Simulation summary

| formula | space group | case | functional | remark | result |
|---|---|---|---|---|---|
| ordered In1.5Ga0.5O3 | Ia-3 | interstitial oxygen (O_i) | HSE | - | donor level (+/0) above E_v 0.73 eV; donor level (+/0) below E_c 2.02 eV; transition level (0/2-) above E_v 2.12 eV; transition level (0/2-) below E_c 0.62 eV |
| ordered Mg0.8Hg0.2S | R3m | nitrogen on the sulfur site (N_S), at (0, 0, 0.15), Wyckoff 3a | r2SCAN with HSE06 band edges | further charges may be stable | acceptor level (0/-) above E_v 0.38 eV; acceptor level (0/-) below E_c 1.90 eV |